crystal  symmetry  method  result
CdC5ONH5Cl2  C2/c  r2SCAN+rVV10  nearest-neighbour bond length d(N–H) 1.02 angstrom; nearest-neighbour bond length d(H–C) 1.08 angstrom; nearest-neighbour bond length d(C–O) 1.29 angstrom; nearest-neighbour bond length d(Cd–O) 2.33 angstrom; nearest-neighbour bond length d(H–Cl) 2.54 angstrom
NiF3  C2  r2SCAN+U  nearest-neighbour bond length d(Ni–F) 1.79 angstrom
MoNCl₃ (molybdenum(VI) nitride trichloride)  P1̄, #2  r2SCAN+rVV10  nearest-neighbour bond length d(Mo–N) 1.67 angstrom; nearest-neighbour bond length d(Mo–Cl) 2.26 angstrom
Nd3EuO4Cl4  Pmm2  r2SCAN  nearest-neighbour bond length d(Eu–O) 2.29 angstrom; nearest-neighbour bond length d(Nd–O) 2.34 angstrom; nearest-neighbour bond length d(Nd–Cl) 3.10 angstrom; nearest-neighbour bond length d(Eu–Cl) 3.14 angstrom
CdBeBr₄  P4̄2c, #112  r2SCAN+rVV10  nearest-neighbour bond length d(Be–Br) 2.19 angstrom; nearest-neighbour bond length d(Cd–Br) 2.61 angstrom
Rb₃SrCd₂Cl₉  P3̄m1, #164  r2SCAN+rVV10  nearest-neighbour bond length d(Cd–Cl) 2.57 angstrom; nearest-neighbour bond length d(Sr–Cl) 2.79 angstrom; nearest-neighbour bond length d(Rb–Cl) 3.56 angstrom
FeCoIrAl  F-43m  r2SCAN  nearest-neighbour bond length d(Co–Al) 2.54 angstrom; nearest-neighbour bond length d(Fe–Co) 2.54 angstrom; nearest-neighbour bond length d(Fe–Ir) 2.54 angstrom
LiCo(CO₃)₂·4H₂O  Cc, #9  r2SCAN+U+rVV10  nearest-neighbour bond length d(H–O) 0.97 angstrom; nearest-neighbour bond length d(C–O) 1.26 angstrom; nearest-neighbour bond length d(Co–O) 1.89 angstrom; nearest-neighbour bond length d(Li–O) 1.90 angstrom
Rb₃Sm₂YO₆  C2/m, #12  r2SCAN  nearest-neighbour bond length d(Y–O) 2.32 angstrom; nearest-neighbour bond length d(Sm–O) 2.37 angstrom; nearest-neighbour bond length d(Rb–O) 2.92 angstrom
LaAs₃  C2/m, #12  r2SCAN  distance between nearest arsenic atoms 2.50 angstrom; nearest-neighbour bond length d(La–As) 3.10 angstrom
Y₆IrGe₂  P6̄2m, #189  r2SCAN  nearest-neighbour bond length d(Y–Ir) 2.92 angstrom; nearest-neighbour bond length d(Y–Ge) 2.99 angstrom
Mn₃Cr₃V₂O₁₆  P1, #1  r2SCAN+U  nearest-neighbour bond length d(V–O) 1.73 angstrom; nearest-neighbour bond length d(Cr–O) 1.79 angstrom; nearest-neighbour bond length d(Mn–O) 1.84 angstrom
La3CoBi  Pm  r2SCAN+rVV10  distance between nearest cobalt atoms 2.30 angstrom; nearest-neighbour bond length d(La–Co) 2.40 angstrom; nearest-neighbour bond length d(La–Bi) 3.41 angstrom
CsTmO2  R-3m  r2SCAN  nearest-neighbour bond length d(Tm–O) 2.29 angstrom; nearest-neighbour bond length d(Cs–O) 3.06 angstrom
MgAg₂Al  P4/mmm, #123  r2SCAN  nearest-neighbour bond length d(Ag–Al) 2.74 angstrom; nearest-neighbour bond length d(Mg–Ag) 2.87 angstrom
Zr6CuAl2  P-62m  r2SCAN  nearest-neighbour bond length d(Zr–Cu) 2.68 angstrom; nearest-neighbour bond length d(Zr–Al) 2.96 angstrom
Mg₃MnO₂(BO₃)₂  C2/m, #12  r2SCAN+U  nearest-neighbour bond length d(B–O) 1.34 angstrom; nearest-neighbour bond length d(Mn–O) 1.93 angstrom; nearest-neighbour bond length d(Mg–O) 2.00 angstrom
CaYCo2Si4  Amm2  r2SCAN  nearest-neighbour bond length d(Co–Si) 2.20 angstrom; nearest-neighbour bond length d(Y–Si) 3.00 angstrom; nearest-neighbour bond length d(Ca–Si) 3.02 angstrom
Rb₂GdCl₅  Pnma, #62  r2SCAN+rVV10  nearest-neighbour bond length d(Gd–Cl) 2.68 angstrom; nearest-neighbour bond length d(Rb–Cl) 3.21 angstrom
ScNiZn  Pnma  r2SCAN  nearest-neighbour bond length d(Ni–Zn) 2.48 angstrom; nearest-neighbour bond length d(Sc–Ni) 2.68 angstrom
Cs₂CeYSe₄  P3̄m1, #164  r2SCAN+rVV10  nearest-neighbour bond length d(Y–Se) 2.91 angstrom; nearest-neighbour bond length d(Ce–Se) 2.98 angstrom; nearest-neighbour bond length d(Cs–Se) 3.58 angstrom
CsAgPbF6  P312  r2SCAN  nearest-neighbour bond length d(Pb–F) 2.08 angstrom; nearest-neighbour bond length d(Ag–F) 2.46 angstrom; nearest-neighbour bond length d(Cs–F) 3.01 angstrom
KAlTi₂O₆  C2/c, #15  r2SCAN  nearest-neighbour bond length d(Al–O) 1.75 angstrom; nearest-neighbour bond length d(Ti–O) 1.79 angstrom; nearest-neighbour bond length d(K–O) 2.71 angstrom
In₄SnS₇  Pc, #7  r2SCAN+rVV10  nearest-neighbour bond length d(In–S) 2.40 angstrom; nearest-neighbour bond length d(Sn–S) 2.65 angstrom
Rb2NaVBr6  Fm-3m  r2SCAN+U+rVV10  nearest-neighbour bond length d(V–Br) 2.54 angstrom; nearest-neighbour bond length d(Na–Br) 2.82 angstrom; nearest-neighbour bond length d(Rb–Br) 3.79 angstrom
C₁₂H₁₀O₄  P1̄, #2  r2SCAN+rVV10  nearest-neighbour bond length d(H–O) 1.02 angstrom; nearest-neighbour bond length d(C–H) 1.08 angstrom; nearest-neighbour bond length d(C–O) 1.21 angstrom; distance between nearest carbon atoms 1.36 angstrom
La3Ni2Rh6Pt  R-3m  r2SCAN  nearest-neighbour bond length d(Ni–Rh) 2.51 angstrom; nearest-neighbour bond length d(Rh–Pt) 2.75 angstrom; nearest-neighbour bond length d(La–Ni) 3.08 angstrom; nearest-neighbour bond length d(La–Rh) 3.08 angstrom
Ca2La  Cm  r2SCAN  distance between nearest lanthanum atoms 3.70 angstrom; nearest-neighbour bond length d(Ca–La) 3.83 angstrom; distance between nearest calcium atoms 3.85 angstrom
C₆H₈N₄  Pna2₁, #33  r2SCAN+rVV10  nearest-neighbour bond length d(H–N) 1.01 angstrom; nearest-neighbour bond length d(C–H) 1.08 angstrom; nearest-neighbour bond length d(C–N) 1.30 angstrom
Rb₂SrInSb₂  Ibam, #72  r2SCAN+rVV10  nearest-neighbour bond length d(In–Sb) 3.12 angstrom; nearest-neighbour bond length d(Sr–Sb) 3.27 angstrom; nearest-neighbour bond length d(Rb–Sb) 3.67 angstrom
La3Cu2In3  C2/m  r2SCAN  nearest-neighbour bond length d(Cu–In) 2.70 angstrom; nearest-neighbour bond length d(La–Cu) 2.87 angstrom; nearest-neighbour bond length d(La–In) 3.38 angstrom
LaSnF₅  C2/c, #15  r2SCAN  nearest-neighbour bond length d(Sn–F) 2.10 angstrom; nearest-neighbour bond length d(La–F) 2.31 angstrom